Calculations on tetragonal Pd6SnSbTe in I4mm with r2SCAN meta-GGA yield a states at the Fermi level per eV per atom of its element (Te 5p) of 0.46.

Calculations on C14H6AgN7O3 in Cm with HSE06 hybrid DFT yield a computed band gap of 2.8 eV.

Calculations on tetragonal KLi2VO4 in I-42m with r2SCAN meta-GGA yield a field gradient Vzz (O) of -1.83 ×10²¹ V/m², a field gradient's asymmetry (O) of 0.78, a quadrupole coupling size (O) of 1.14 MHz and a highest NQR line (O) of 0.311 MHz.

Calculations on orthorhombic AgZn14Ga in Amm2 with r2SCAN meta-GGA yield an electrons per atom (filled shells, Ga 4p) of 3.3 and a band centre from the Fermi level (filled shells, Ga 4p) of -3.98 eV.

Calculations on tetragonal Sc2MnIr2NiAl2 in P-4m2 with r2SCAN meta-GGA (remark: doubtful) yield a volume of 15 Å³/atom.

With r²SCAN + spin-orbit coupling, we obtain for free carriers (electrons) in monoclinic Sc2SnTe4 in C2/m (remark: The undoped crystal's own electrons and holes change the coefficient by 10 μV/K or more up to 10¹⁹ per cm³ at 300 K, up to 10²⁰ at 600 K and up to 10²⁰ at 900 K, and the second set's often at heavier doping and lower temperature too. Those values hang on the gap, and on giving electrons and holes the same relaxation time. r2SCAN usually makes a gap too narrow. HSE06 gives these bands a gap of 0.27 eV) a Seebeck coefficient at 900 K (doping 1e+18 per cm³) of -46 μV/K, a Seebeck coefficient at 900 K (doping 1e+19 per cm³) of -59 μV/K, a Seebeck coefficient at 900 K (doping 1e+20 per cm³) of -142 μV/K and a Seebeck coefficient at 900 K (doping 1e+21 per cm³) of -102 μV/K.

Calculations on cubic CaYMgIn in F-43m with r2SCAN meta-GGA yield a plasma frequency of 2.97 eV, a rms Fermi velocity of 4.61 ×10⁵ m/s and a resistivity times mean free path of 27.0 ×10⁻¹⁶ Ω m².

Calculations on free carriers (electrons) in rhombohedral BiI3 with r²SCAN + spin-orbit coupling yield a Seebeck coefficient at 600 K (doping 1e+18 per cm³) of -612 μV/K, a Seebeck coefficient at 600 K (doping 1e+19 per cm³) of -414 μV/K, a Seebeck coefficient at 600 K (doping 1e+20 per cm³) of -221 μV/K and a Seebeck coefficient at 600 K (doping 1e+21 per cm³) of -57 μV/K.

With r2SCAN meta-GGA, we obtain for orthorhombic Sc7Ni2Te2 in Imm2 a bulk modulus of 78 GPa.

Calculations on hexagonal TiFeIr6 in P-6m2 with OFR2 (remark: not the ground state) yield a magnetic moment of 0.3 μB/atom.

With r²SCAN with HSE06 band edges, we obtain for Pb_Bi in monoclinic Bi2O3 in P21/c (4e site at (0.21, 0.59, 0.07), most favorable growth conditions for the defect) (remark: further charges may be stable) a formation energy with Fermi level at valence band top (charge +1) of 0.52 eV, a formation energy with Fermi level at valence band top (charge 0) of 1.21 eV and a formation energy with Fermi level at valence band top (charge -1) of 1.77 eV.

Calculations on Bi4Ge3O12 in I-43d with r2SCAN meta-GGA (remark: signs depend on the cell's orientation) yield an electrons' part of the Pockels coefficient (r41) of -0.42 pm/V.

With r2SCAN meta-GGA, we obtain for the (11-20) surface of rhombohedral Gd6MoO12 in R-3 (Gd termination above O) a surface energy of 1.2 J/m2.

With r²SCAN+rVV10 with HSE06 band edges, we obtain for cubic ZrO2(110) deposited on orthorhombic SiSe2(010) a valence offset (film less substrate) of 0.231 eV and a conduction offset (film less substrate) of 2.57 eV.

With HSE06 hybrid DFT, we obtain for the (001) surface of NaCr3O8 in C2/m (ending in half a plane of Na over O, from the bulk band edges) a surface ionization energy of 6.8 eV.

With r²SCAN+rVV10, we obtain for monoclinic K2NaBiCl6 in P21/c an energy above hull of 18 meV/atom, a cohesive energy of 3.22 eV/atom, a density of 3.09 g/cm³ and a formation energy with spin-orbit coupling of -1.835 eV/atom.